Calculated properties

With GGA-PBEsol, we obtain for HgCu2SbSe4 [I-42m] a reflectance at 589 nm of 38.87 %, a refractive index at 589 nm of 3.207, an extinction coefficient at 589 nm of 1.812, a refractive index at 193 nm of 1.553 and an extinction coefficient at 193 nm of 1.837.
Calculations on hexagonal Tl₂SrP₂ [P6₃/mmc] with r²SCAN yield a reflectance at 589 nm of 42.35 %, an extinction coefficient at 589 nm of 1.645, a refractive index at 193 nm of 0.988 and an extinction coefficient at 193 nm of 2.220.
Calculations on rhombohedral Bi₂RuKO₆ [R3] ((0001) biaxial strain, ε = -1.2%) with GGA-PBEsol yield a reflectance at 589 nm of 19.91 %, a refractive index at 589 nm of 2.186, an extinction coefficient at 589 nm of 0.876, a refractive index at 193 nm of 1.737 and an extinction coefficient at 193 nm of 1.763.
With rSCAN, we obtain for L12 SnPd₃ ((111) biaxial strain, ε = +3%) a reflectance at 589 nm of 68.94 %, a refractive index at 589 nm of 2.847, an extinction coefficient at 589 nm of 4.676, a refractive index at 193 nm of 1.319 and an extinction coefficient at 193 nm of 1.736.
Calculations on WTe2 [Cmce] with rev-vdW-DF2 yield a reflectance at 589 nm of 53.40 %, a refractive index at 589 nm of 3.153, an extinction coefficient at 589 nm of 3.134, a refractive index at 193 nm of 1.842 and an extinction coefficient at 193 nm of 2.136.
With r²SCAN, we obtain for Ir2NiCuAl6 [Amm2] (at 10 GPa) a reflectance at 589 nm of 41.53 %, a refractive index at 589 nm of 2.864, an extinction coefficient at 589 nm of 2.159, a refractive index at 193 nm of 2.022 and an extinction coefficient at 193 nm of 2.333.
Calculations on hexagonal Al₂ScB₆ [P6/mmm] with LAK yield a reflectance at 589 nm of 41.88 %, a refractive index at 589 nm of 2.694, an extinction coefficient at 589 nm of 2.212, a refractive index at 193 nm of 2.412 and an extinction coefficient at 193 nm of 2.554.
Calculations on Fe6GaGe [P-6m2] (-1% biaxial strain in the (0001) plane) with GGA-PBEsol yield a reflectance at 589 nm of 60.61 %, a refractive index at 589 nm of 3.050, an extinction coefficient at 589 nm of 3.817, a refractive index at 193 nm of 1.861 and an extinction coefficient at 193 nm of 2.231.
With r²SCAN+rVV10, we obtain for rhombohedral MoCrO₄ [R3m] (1/1 SL) a reflectance at 589 nm of 42.56 %, a refractive index at 589 nm of 3.346, an extinction coefficient at 589 nm of 2.100, a refractive index at 193 nm of 2.436 and an extinction coefficient at 193 nm of 1.410.
With EV93, we obtain for tetragonal Cu₄Ti₃Co [P4mm] ([110]–[001] shear strain: +5.4%) a reflectance at 589 nm of 60.05 %, a refractive index at 589 nm of 2.718, an extinction coefficient at 589 nm of 3.659, a refractive index at 193 nm of 1.088 and an extinction coefficient at 193 nm of 1.939.
With GGA-PBEsol, we obtain for MnP-type NiGe a reflectance at 589 nm of 57.19 %, a refractive index at 589 nm of 3.116, an extinction coefficient at 589 nm of 3.489, a refractive index at 193 nm of 1.146 and an extinction coefficient at 193 nm of 2.468.
With r²SCAN, we obtain for tetragonal InRh₆Ir [P4/mmm] (under uniaxial strain of +3% in the [001] direction) a reflectance at 589 nm of 76.77 %, a refractive index at 589 nm of 2.525, a refractive index at 193 nm of 0.916 and an extinction coefficient at 193 nm of 1.910.